Simulation summary

## tetragonal AgIn$_{2}$AsS$_{2}$ (I$\bar{4}$m2, tetragonal), In-on-Ag antisite defect ($\mathrm{In_{Ag}}$)
hybrid DFT (HSE06) results
remark: further charges may be stable
transition level above valence band (+2/+1): 0.76 eV
transition level below conduction band (+2/+1): 0.04 eV
transition level above valence band (+1/0): 0.80 eV
transition level below conduction band (+1/0): 0.00 eV

## orthorhombic Pr$_{2}$Ir$_{3}$Ge$_{5}$ (Ibam, orthorhombic)
DFT (r2SCAN) results
absorption of a small sphere in water (400 to 700 nm): 12 μm²/μm³
absorption of a small sphere in water (700 to 1350 nm): 6.5 μm²/μm³

## monoclinic Na$_{2}$BeSiO$_{4}$ (P2$_{1}$/c, monoclinic), H interstitial ($\mathrm{H_{i}}$)
r²SCAN with HSE06 band edges results
transition level above valence band (+1/-1): 4.64 eV
transition level below conduction band (+1/-1): 1.88 eV

## delta-UO$_{3}$
r²SCAN+U results
shear modulus: 67 GPa
Young's modulus: 176 GPa

## Na2AgYCl6 (R3)
r²SCAN+rVV10 results
energy above hull: 13 meV/atom
cohesive energy: 3.83 eV/atom
density: 3.03 g/cm³

## Os3Ge (Pm-3m), on the lattice of Fe3Ge
PBEsol+SOC results
computed band gap: 0.00 eV

## LaY2Ni (Pnma)
DFT (r2SCAN) results
elastic constant (C11): 89.2 GPa
elastic constant (C12): 24.9 GPa
elastic constant (C13): 33.7 GPa
elastic constant (C22): 68.0 GPa
elastic constant (C23): 33.6 GPa
elastic constant (C33): 77.2 GPa

## orthorhombic Li$_{2}$FeSiO$_{4}$ (Pnma, orthorhombic)
r²SCAN+U results
field gradient Vzz (Li): 0.074 ×10²¹ V/m²
field gradient's asymmetry (Li): 0.49
quadrupole coupling size (Li): 0.071 MHz
highest NQR line (Li): 0.037 MHz
field gradient Vzz (Fe): 11.3 ×10²¹ V/m²
field gradient's asymmetry (Fe): 1

## hexagonal Sr$_{3}$(BO$_{3}$)P (P6$_{3}$/mmc, hexagonal), Tb at the Sr position ($\mathrm{Tb_{Sr}}$), site 2b at 0 0 0.25, in the growth that favours it most
r²SCAN with HSE06 band edges results
remark: further charges may be stable
formation energy with Fermi level in mid gap: 0.45 eV

## cubic Ca$_{3}$AsN (Pm$\bar{3}$m, cubic)
DFT (r2SCAN) results
computed band gap: 1.08 eV

## ScNiZn3 (Pm-3m)
DFT (r2SCAN) results
states at the Fermi level: 0.50 per eV per atom

## HfZr4WN6 (P3m1)
WC results
density of states within about 0.4 eV of the Fermi level: 0.354 states/eV per atom

## cubic NaLi$_{3}$Ni$_{4}$F$_{12}$ (Im$\bar{3}$, cubic)
r²SCAN+U results
nearest neighbours (Li–F): 1.95 Å
nearest neighbours (Ni–F): 2.00 Å
nearest neighbours (Na–F): 2.67 Å

## triclinic K$_{4}$HfO$_{4}$ (P$\bar{1}$, triclinic)
DFT (r2SCAN) results
mean Bader basin volume (K): 20.8 Å³
mean Bader basin volume (Hf): 13.5 Å³
mean Bader basin volume (O): 20.7 Å³

## tetragonal Cu$_{2}$ZnSnS$_{4}$ (I$\bar{4}$, tetragonal), Cd at the Sn position ($\mathrm{Cd_{Sn}}$), 1 in 4
DFT (PBEsol) results
substitution energy: 0.45 eV

## tetragonal SrCaH$_{2}$Cl$_{2}$ (P4mm, tetragonal)
DFT (r2SCAN) results
mean Bader basin volume (Sr): 17.5 Å³
mean Bader basin volume (Ca): 13.6 Å³
mean Bader basin volume (H): 10.9 Å³
mean Bader basin volume (Cl): 27.9 Å³

## YZn2In (Pmma)
DFT (r2SCAN) results
width of hyperbolic range: 0.00 eV
mean interband ε2 from 800 to 2500 nm: 41

## monoclinic Tb$_{2}$Ir$_{2}$Ga (C2/c, monoclinic), (11$\bar{1}$) surface plane
DFT (r2SCAN) results
surface energy: 1.30 J/m²

## trigonal PbCu$_{2}$SiS$_{4}$ (P3$_{2}$21, trigonal)
DFT (r2SCAN) results
mean Bader basin volume (Pb): 24.1 Å³
mean Bader basin volume (Cu): 14.1 Å³
mean Bader basin volume (Si): 5.9 Å³
mean Bader basin volume (S): 25.5 Å³

## Cs2PbBr2F2 (I4/mmm)
r²SCAN+rVV10 results
hole mass (in the ab plane): 0.69 m_e

## La6FeAu2 (P21/c)
DFT (r2SCAN) results
field gradient Vzz (Fe): 2.96 ×10²¹ V/m²
field gradient's asymmetry (Fe): 0.39

## hexagonal Ge$_{6}$N$_{7}$ (P6/m, hexagonal)
DFT (r2SCAN) results
magnetic moment: 0.00 μB per atom

## tetragonal Ir$_{2}$ZnGa (P4/mmm, tetragonal), (110) surface plane, 12.7 Å film
DFT (LDA) results
remark: doubtful: it includes the strain energy of another functional's geometry
surface energy: 2.26 J/m²

## orthorhombic BaSi$_{2}$, Ge at the Si position ($\mathrm{Ge_{Si}}$), site 4c at 0.41 0.25 0.59, in the growth that favours it most
r²SCAN with HSE06 band edges results
formation energy with Fermi level in mid gap: 0.06 eV